Calculated properties

Formula & Symmetry & Method & Zero-point energy (ZPE) calculated with r2SCAN [meV atom⁻¹] & S$_{vib}$(298 K, r2SCAN) [J/(mol K)] & Harmonic heat capacity C$_V$ at 298 K (r2SCAN) [J/(mol K)] \\
\hline
BaPa2O6 & P4/mmm & r2SCAN, harmonic & 48.0 & 241.2 & 192.6 \\